cubic Ba2HfTiO6 [Fm-3m, no. 225], no spin by r²SCANh => calculated electronic band gap 3.77 eV [experiment: BaHf0.5Ti0.5O3 (alloy, amorphous): optical gap = 4.6 eV (film, direct allowed transition fit, spectroscopic ellipsometry)]
cubic NdOs4As12 [Im-3, no. 204] by r2SCAN => E_f -0.41 eV atom⁻¹
Tl3PaSe4 [Cmmm] by r²SCAN+rVV10 => E_f -0.94 eV atom⁻¹
trigonal NaCoInF6 [P-31c, no. 163] by r²SCAN+U => energy above hull (E_hull) 23 meV atom⁻¹, ρ 4.23 g/cc
half-Heusler ScPtSb [F-43m, no. 216] by phonons at Γ and the response to a field (r²SCAN) => static permittivity entered in the AMSET transport calculation 18.7, effective polar phonon frequency in energy units 24 meV
HfZrTiSnS8 [P2/m] by SCAN => strong-absorption edge at α = 10 × 10⁴ cm⁻¹ 1.704 eV, reflectance R at λ = 589 nm 36.07 %, refractive index n (λ = 589 nm) 3.698, imaginary part of the refractive index at 589 nm 1.033, refractive index n (λ = 193 nm) 2.417, imaginary part of the refractive index at 193 nm 2.000
orthorhombic silver metasilicate (Ag2SiO3) [P212121, no. 19] by HSE06 => calculated electronic band gap 2.02 eV
non-crystalline Se-Ge (20 at.% Ge, balance Se) by r²SCAN+rVV10 (remark: a learned potential made the glass) => cv (harmonic, 500 K) 0.314 kJ/(kg K), cv (harmonic, 600 K) 0.316 kJ/(kg K)
Hf2Ni2AlBi [I-42d] by r2SCAN => electron effective mass m* 0.59 mₑ
tetragonal Rb2Ba6Sb5HO [I4/mcm, no. 140], at 300 K by r²SCAN+rVV10 => third- to second-order force ratio F3/F2 in percent at classical thermal displacements 22, % of heat-carrying phonon scattering from 4ph processes 11, 100 × κC/(κP + κC) 14
rhombohedral Li4SrP2 [R-3m, no. 166], vanadium-for-Li substitution, site 6c at 0 0 0.14, in the growth that favours it most by r²SCAN with HSE06 band edges => formation energy at the VBM for charge state +4 0.19 eV, formation energy at the VBM for charge state +3 -0.22 eV, formation energy at the VBM for charge state +2 -0.34 eV, formation energy at the VBM for charge state +1 0.27 eV, formation energy at the VBM for charge state 0 1.54 eV, formation energy at the VBM for charge state -1 3.09 eV
La3Pd2Zn2Si4 [Immm] by r2SCAN => avg. Im ε_inter for λ from 800 to 2500 nm 27
cubic Ti3GaN [Pm-3m, no. 221] by r2SCAN => density of states at the Fermi level 0.82 per eV per atom
orthorhombic BaPdP2 [Cmcm, no. 63] by r2SCAN => unscreened intraband plasma energy 3.97 eV, smallest principal value of unscreened ħω_p 2.09 eV, lowest plasmon energy 12.72 eV, −Re(ε)/Im(ε) at a wavelength of 633 nm 0.18, percentage of solar radiation absorbed by an opaque slab 46 %, visible transmittance T_vis at a film thickness of 10 nm 50 %
HgSe1−xTex (x = 0.119) [P3221, no. 154], statistically disordered mixed crystal by HSE06 => calculated Eg (with SOC) 1.30 eV, calculated smallest direct gap 1.43 eV, calculated bowing parameter b of the energy gap 0.44 eV
tetragonal Y4TlIn3 [P4/mmm, no. 123] by r2SCAN => spectral extent of optical hyperbolicity 0.00 eV, avg. Im ε_inter for λ from 800 to 2500 nm 33
TaNbRu2 [P4/mmm] by r2SCAN => E_f -0.33 eV atom⁻¹
monoclinic InSbSeS2 [P21/m, no. 11] by r²SCAN+rVV10 => E_f -0.42 eV atom⁻¹
monoclinic Cr3MoSe8 [Pm, no. 6] by r²SCAN+rVV10 => Cr-projected mean phonon frequency 251 1/cm, Mo-projected mean phonon frequency 216 1/cm, Se-projected mean phonon frequency 166 1/cm
Cs2SnGe3O9 [P63/m] by r2SCAN => NN Ge–O separation 1.72 Å, NN Sn–O separation 2.05 Å, NN Cs–O separation 3.08 Å
hexagonal ordered Na0.5Li0.5C6 [P6/mmm, no. 191], spin-orbit: if heavy by isotropic Eliashberg theory in r²SCAN => isotropic Eliashberg Tc (r2SCAN, SOC-corrected where applicable) 0.8 K
monoclinic FeRh3Sb8 [P2/m, no. 10] by r2SCAN => modulus of the Fe atomic spin moment with SO coupling 2.08 Bohr magnetons
orthorhombic Sr2PO3N [Pnma, no. 62], O-site vacancy (V_O), site 8d at 0.23 0.53 0.33 by HSE06 (remark: further charges may be stable) => double donor level (+1/+2) above Ev 1.43 eV, double donor level (+1/+2) below Ec 3.82 eV, donor level (0/+1) above Ev 1.70 eV, donor level (0/+1) below Ec 3.55 eV, transition level (-2/0) above Ev 4.70 eV, transition level (-2/0) below Ec 0.55 eV
tetragonal CaUPd6 [P4/mmm, no. 123] by r2SCAN => N_3d(EF) of Ca in states/(eV·Ca atom) 0.15, N_6d(EF) of U in states/(eV·U atom) 0.30, N_5f(EF) of U in states/(eV·U atom) 0.95, N_4d(EF) of Pd in states/(eV·Pd atom) 0.074
rhombohedral ordered Mg0.5Hg0.5Se [R-3m, no. 166] by PBEsol => static relative permittivity 9.8
monoclinic Pb2SrCaTe4 [P2/m, no. 10] by r²SCANh => calculated electronic band gap 2.31 eV
triclinic FeSnF6 [P-1, no. 2] by GW (G₀W₀@r²SCAN) => calculated smallest direct gap 3.26 eV, calculated Eg (with SOC) 3.26 eV, Z_VBM 0.70, Z factor at the conduction band edge 0.85
orthorhombic TiIrGa2 [Cmcm, no. 63] by r2SCAN => number of 3d electrons per titanium atom in filled states 2.8, occupied Ti 3d band center relative to the Fermi level -1.75 eV, number of 5d electrons per iridium atom in filled states 8.0, occupied Ir 5d band center relative to the Fermi level -3.05 eV, number of 4s electrons per gallium atom in filled states 1.1, occupied Ga 4s band center relative to the Fermi level -7.32 eV
orthorhombic NbAsSe [Immm, no. 71] by TM => V/N 18.5 A^3/atom
amorphous Ti76La24 oxide by r²SCAN+rVV10 (remark: a learned potential made the glass; this method failed its lab check; its conductivities tend to be low) => Allen–Feldman κ at 600 K 1.13 W/(m·K)
monoclinic YbYGe2O7 [C2, no. 5] by r²SCAN shifted to the HSE06 gap => RI at 589 nm (4° from the c axis) 1.66, real part of the refractive index for E ∥ b at 589 nm 1.69, principal refractive index at 589 nm (axis close to the bc-plane normal) 1.69
tetragonal Co2AuCu [P4/mmm, no. 123] by PBEsol => E_f 0.21 eV atom⁻¹